First-principles data

Calculations on rock-salt SiTe with r²SCAN+rVV10 yield a net magnetic moment of 0.00 μB/formula unit.
Calculations on ScFe2CrN [P4/mmm] with PBEsol (remark: another spin order may be lower) yield a net magnetic moment of 1.46 μB/formula unit.
Calculations on SnNb2B2 [Pmmn] with r²SCAN yield a net magnetic moment of 0.00 μB/formula unit.
With HSE06, we obtain for MgBeMn4Se6 [P3m1] (remark: another spin order may be lower) a net magnetic moment of 20.00 μB/formula unit.